Calculated properties

periclase (magnesium monoxide), Mg vacancy (VMg); r²SCAN with HSE06 band edges (remark: further charges may be stable); emission width at 300 K (electron capture at charge -1): 0.73 eV
Zr3GeO8 in I-42m, #121, Gd dopant on a Zr site (GdZr), at (0, 0, 0), Wyckoff 2a; r²SCAN with HSE06 band edges; emission width at 300 K (electron capture at charge 0): 0.72 eV
layered monoclinic germanium disulphide, N dopant on a S site (NS), on the 4e position, fractional coordinates 0.07, 0.17, 0.6; r²SCAN+rVV10 with HSE06 band edges; emission width at 300 K (electron capture at charge 0): 0.44 eV
Ba3Sn2O7 in I4/mmm, Al on Sn's site; r²SCAN with HSE06 band edges (remark: further charges may be stable); emission width at 300 K (electron capture at charge 0): 0.57 eV